With PET-MAD-S 1.6 (machine-learned potential), we obtain for V5W2 (space group R-3m) a stiffness matrix element C44 of 57.33 GPa, a VRH Poisson's ratio of 0.367, a longitudinal wave velocity of the polycrystalline aggregate of 4.731 km s⁻¹, an aggregate shear-wave velocity V_S of 2.168 km s⁻¹ and a Debye temperature derived from elastic moduli of 300.0 K.
Calculations on HfRhAu2 (space group P4/mmm) with PET-OMat-S (machine-learned potential) yield a stiffness matrix element C44 of 77.23 GPa, a VRH Poisson's ratio of 0.417, a longitudinal wave velocity of the polycrystalline aggregate of 3.648 km s⁻¹, an aggregate shear-wave velocity V_S of 1.379 km s⁻¹ and a Debye temperature derived from elastic moduli of 180.4 K.